First-principles data

Formula & Space group & Theory & Result \\
\hline
Co2Ni3Cu2 & R3m & EAM (force field) & unit cell volume (hexagonal axes, Z = 3) 235.8 Å³ \\
TlNdBr$_{4}$ (thallium neodymium bromide) & No. 15 & r²SCAN+rVV10 & unit cell volume (24 atoms) 927.8 Å³; volume per atom 38.66 Å³ \\
hexagonal strontium nickelate & - & PBEsol & unit cell volume 116.8 Å³; number of atoms in the cell 10 \\
CdSn2As2 & R-3m & rVV10 & unit cell volume (hexagonal axes) 394.1 Å³; number of formula units Z 3 \\
NbCo2 & I41/amd & PBE & unit cell volume (Z = 4) 152.2 Å³ \\
intermetallic TaNb$_{7}$Mn$_{16}$Sn$_{8}$ & No. 225 & r2SCAN & unit cell volume 2117 Å³; number of formula units Z 4 \\
ScAuGe & P63mc & r2SCAN & unit cell volume (6 atoms) 112.0 Å³ \\
Zr & Fm-3m & LDA & unit cell volume 86.79 Å³; number of atoms in the cell 4 \\
intermetallic Y$_{2}$WMo & No. 99 & LDA & unit cell volume 85.99 Å³; number of atoms in the cell 4; volume per atom 21.50 Å³ \\
ZnGa$_{2}$I$_{4}$ (zinc gallium iodide) & No. 4 & r²SCAN+rVV10 & unit cell volume 491.5 Å³; number of atoms in the cell 14 \\
FeIn$_{2}$O$_{5}$H & No. 164 & r²SCAN+rVV10 & unit cell volume (Z = 2) 202.1 Å³; volume per atom 11.23 Å³ \\
InNiO$_{3}$ (indium nickel oxide) & No. 62 & PET-OMat-S (machine-learned potential) & unit cell volume (Z = 4) 213.2 Å³ \\
M-type lutetium tantalate & No. 15 & SevenNet-l3i5 (machine-learned potential) & unit cell volume (24 atoms) 288.1 Å³ \\
PbRhF6 & R-3 & PBEsol & unit cell volume (hexagonal axes) 377.2 Å³; number of atoms in the cell 24; volume per atom 15.72 Å³ \\
Al$_{3}$PSb$_{2}$ & No. 156 & PBEsol & unit cell volume (6 atoms) 156.2 Å³ \\
Tl2WO4 & Fd-3m & r2SCAN & unit cell volume (Z = 8) 1077 Å³; volume per atom 19.23 Å³ \\